DFT results

r2SCAN+SOC gives manganese difluoride (P4₂/nmc, no. 137) a magnetic anisotropy constant K of 0.18 MJ/m³ and a magnetocrystalline anisotropy (MCA) of 0.040 meV per magnetic atom.